## monoclinic Sc2Po3 (C2/m)
r2SCAN+rVV10 results
interband absorption edge: 0.87 eV
fraction of incident sunlight absorbed by an opaque specimen: 58 %
T_vis of a 10 nm film: 32 %
spectral width of the hyperbolic regime: 0.00 eV
mean imaginary part of the interband dielectric function from 800 to 2500 nm: 3.6

## hexagonal HfTe2 (P63mc)
r2SCAN+rVV10 results
interband absorption edge: 0.83 eV
LSPR quality factor −ε′/ε″ (λ = 633 nm): 0.24
fraction of incident sunlight absorbed by an opaque specimen: 57 %
spectral width of the hyperbolic regime: 0.00 eV
mean imaginary part of the interband dielectric function from 800 to 2500 nm: 8.9

## hexagonal ordered W0.25Mo0.75Te0.5S1.5 (P-6m2)
r2SCAN+rVV10 results
interband absorption edge: 0.86 eV
fraction of incident sunlight absorbed by an opaque specimen: 61 %
T_vis of a 10 nm film: 34 %
spectral width of the hyperbolic regime: 0.00 eV
mean imaginary part of the interband dielectric function from 800 to 2500 nm: 2.3

## monoclinic Cu2ZrTeSeS (C2/m)
r²SCAN results
interband absorption edge: 0.79 eV
fraction of incident sunlight absorbed by an opaque specimen: 62 %
T_vis of a 10 nm film: 34 %
spectral width of the hyperbolic regime: 0.00 eV
mean imaginary part of the interband dielectric function from 800 to 2500 nm: 2.3